First-principles data

orthorhombic Sr3Ga2P4 [Pnnm, orthorhombic]
functional: HSE06 + spin-orbit coupling
undoped Seebeck coefficient (a, 600 K): -668 μV/K
undoped Seebeck coefficient (a, 900 K): -343 μV/K
undoped Seebeck coefficient (b, 600 K): 527 μV/K
undoped Seebeck coefficient (b, 900 K): 320 μV/K
undoped Seebeck coefficient (c, 600 K): -294 μV/K
undoped Seebeck coefficient (c, 900 K): -262 μV/K

tetragonal Ga4BP5 [I-4, tetragonal], on the lattice of Ga4BAs5
functional: DFT-HSE06
computed band gap: 2.18 eV

tetragonal Ba2MgZn3Si4 [P-4m2, tetragonal], Pb dopant on a Si site (site 1 of 3), 5% Pb
functional: DFT (LDA)
remark: doubtful
density of states within about 0.4 eV of the Fermi level: 0.227 states/eV per atom

MgFe(SeO4)2 [I-4m2]
functional: r²SCAN+U
bulk over shear modulus: 2.78
longitudinal sound speed: 5.66 km/s
transverse sound speed: 2.79 km/s
mean sound speed: 3.13 km/s
Debye temperature: 411 K
minimum lattice thermal conductivity: 1.2 W/(m K)

hexagonal Mo3InS3 [P63/m, hexagonal], (0001) slab, 4.4 Å film
functional: SCAN+rVV10
remark: doubtful: it includes the strain energy of another functional's geometry
surface energy: 1.04 J/m2

double perovskite Ba2ScTaO6 [Fm-3m], N on O's site, in the growth that favours it most
functional: r²SCAN with HSE06 band edges
formation energy with Fermi level at valence band top (charge +1): 0.52 eV
formation energy with Fermi level at valence band top (charge 0): 1.96 eV
formation energy with Fermi level at valence band top (charge -1): 3.80 eV

monoclinic NH4VO2(SO4)·3H2O [P21, monoclinic], holes
functional: r²SCAN + spin-orbit coupling
remark: The holes are so heavy that they may hop rather than move in bands, which the calculation assumes
Seebeck coefficient at 300 K (doping 1e+18 per cm³): 797 μV/K
Seebeck coefficient at 300 K (doping 1e+19 per cm³): 599 μV/K
Seebeck coefficient at 300 K (doping 1e+20 per cm³): 400 μV/K
Seebeck coefficient at 300 K (doping 1e+21 per cm³): 196 μV/K

monoclinic Ag2Au4Sn3 [C2/m, monoclinic]
functional: DFT-r2SCAN
plasma frequency: 5.73 eV
rms Fermi velocity: 9.36 ×10⁵ m/s
resistivity times mean free path: 14.6 ×10⁻¹⁶ Ω m²
lowest plasma frequency: 4.04 eV
highest plasma frequency: 6.41 eV
resistivity times mean free path along best axis: 12.0 ×10⁻¹⁶ Ω m²

orthorhombic TiCuAu2 [Pmmn, orthorhombic]
functional: DFT-r2SCAN
mean interband ε2 from 800 to 2500 nm: 33

orthorhombic FeF2 [Pbcn, orthorhombic]
functional: r²SCAN+U shifted to the HSE06 gap
refractive index at long wavelengths: 1.54
electronic permittivity: 2.38
refractive index at 589 nm: 1.56
birefringence at long wavelengths: 0.019
birefringence at 589 nm: 0.020
Abbe number: 58
measured: FeF2 (P42/mnm): refractive index = 1.524 (at 589 nm, greatest principal value)

LaRu2Ga2B [P4/mmm], 99Ru Mössbauer spectrum
functional: DFT-r2SCAN
isomer shift against Ru metal (Ru): -0.34 mm/s
quadrupole coupling (Ru): -0.55 mm/s
field gradient Vzz (Ru): -7.15 ×10²¹ V/m²
field gradient's asymmetry (Ru): 0.11

orthorhombic Pd5Ga6 [Immm, orthorhombic]
functional: DFT-r2SCAN
resistivity times mean free path along worst axis: 16.6 ×10⁻¹⁶ Ω m²

majindeite (Mg2Mo3O8), holes
functional: HSE06 + spin-orbit coupling
remark: The holes are so heavy that they may hop rather than move in bands, which the calculation assumes
Seebeck coefficient at 300 K (doping 1e+18 per cm³): 850 μV/K
Seebeck coefficient at 300 K (doping 1e+19 per cm³): 652 μV/K
Seebeck coefficient at 300 K (doping 1e+20 per cm³): 453 μV/K
Seebeck coefficient at 300 K (doping 1e+21 per cm³): 252 μV/K

trigonal Li2PdBr6 [P-31m, trigonal]
functional: r²SCAN+rVV10 shifted to the HSE06 gap
refractive index at long wavelengths: 2.39
electronic permittivity: 5.73
refractive index at 589 nm: 3.11
birefringence at long wavelengths: 0.136
birefringence at 589 nm: 0.382
onset of direct absorption at 1 per μm: 2.19 eV

rhombohedral BiInS2 [R-3m, rhombohedral], holes
functional: r²SCAN + spin-orbit coupling
remark: The undoped crystal's own electrons and holes change the coefficient by 10 μV/K or more up to 10²¹ per cm³ at 300 K, up to 10²¹ at 600 K and up to 10²¹ at 900 K, and the second set's often at heavier doping and lower temperature too. Those values, of which some even have their sign reversed, hang on the overlap, and on giving electrons and holes the same relaxation time. r2SCAN can close a real gap. HSE06 gives these bands no gap
Seebeck coefficient at 300 K (doping 1e+20 per cm³): -2 μV/K
Seebeck coefficient at 300 K (doping 1e+21 per cm³): -2 μV/K

rhombohedral Y3In3HfSe8 [R-3m, rhombohedral], electrons
functional: r²SCAN + spin-orbit coupling
remark: The undoped crystal's own electrons and holes change the coefficient by 10 μV/K or more up to 10¹⁹ per cm³ at 600 K and up to 10¹⁹ at 900 K, and the second set's often at heavier doping and lower temperature too. Those values, of which some even have their sign reversed, hang on the gap, and on giving electrons and holes the same relaxation time. r2SCAN usually makes a gap too narrow. HSE06 gives these bands a gap of 0.60 eV
Seebeck coefficient at 300 K (doping 1e+18 per cm³): -485 μV/K
Seebeck coefficient at 300 K (doping 1e+19 per cm³): -291 μV/K
Seebeck coefficient at 300 K (doping 1e+20 per cm³): -117 μV/K
Seebeck coefficient at 300 K (doping 1e+21 per cm³): -23 μV/K

ScPd2Zn2 [C2/m]
functional: DFT-r2SCAN
unscreened plasma energy of free electrons: 4.72 eV
least unscreened plasma energy over polarisations: 4.37 eV
lowest plasmon: 12.01 eV
plasmonic quality −ε1/ε2 at 633 nm: 0.35
sunlight absorbed by an opaque piece: 40 %
daylight through a 10 nm film: 31 %

orthorhombic Ca3CrN3 [Cmcm, orthorhombic]
functional: DFT-r2SCAN
isochoric specific heat at 298 K: 0.657 J/(g K)

cubic CaF2 [Fm-3m, cubic], La-Na pair (La_Ca–Na_Ca)
functional: DFT-HSE06
remark: the host may rearrange around La_Ca–Na_Ca(-2)
net spin moment (charge -2): 0 μB

BaCuSbSe3 [P21/m]
functional: r²SCAN+rVV10
hole mass (along b): 0.49 m_e
hole mass (at 6° from a): 25 m_e

triclinic SrTi4O8 [P-1, triclinic], neutral Sr monovacancy, Sr-rich
functional: r²SCAN+U
change of net moment: 0.0 μB

triclinic KAg5Cl8 [P-1, triclinic]
functional: r²SCAN+rVV10 shifted to the HSE06 gap
computed onset above band gap: 0.05 eV
onset of direct absorption at 10 per μm: 0.63 eV
efficiency of an ideal solar cell 0.5 μm thick by direct absorption: 16.6 %

KCu4F8 [C2/m]
functional: r²SCAN+U
magnetisation: 0.16 T
spin polarisation at Fermi level: -100 %

n = 3 Ruddlesden–Popper Sr4Ti3O10, In dopant on a Ti site
functional: the study of a defect (r²SCAN, against HSE06's band edges, with one trapped carrier's self-interaction removed)
defect's formation energy in mid-gap, under the growth that favours it: 0.72 eV